Calculated properties

monoclinic C7H5MgNO5 (space group P2_1/c) was studied in r²SCAN+rVV10, where its hole mass (at 14° from the normal to the bc plane) equals 2.6 m_e, its hole mass (at 14° from c) equals 6.2 m_e and its hole mass (along b) equals 25 m_e.